Bi3SbS2Se4 [Pm] by r2SCAN+D3(BJ) => mean bond length at the Bi site for 6-fold coordination 2.904 Å, mean bond length at the Sb site for 6-fold coordination 2.873 Å